At the r2SCAN+U level, Ni3Sn(PO4)4 (Pm) shows a distance to the convex hull of 98 meV/atom, a density of states at the Fermi level of 0.08 per eV per atom, a bare electronic specific heat coefficient γ of 4.6 mJ/(mol K²), a crystal density of 4.21 g/cc and a SOC-corrected formation energy of -1.958 eV atom⁻¹.

According to r²SCAN, Zr4Rh7Si6 (Im-3m) has a distance to the convex hull of 7 meV/atom, a cohesive energy of 6.30 eV atom⁻¹, a density of states at the Fermi level of 0.32 per eV per atom, a bare electronic specific heat coefficient γ of 12.8 mJ/(mol K²) and a crystal density of 8.03 g/cc.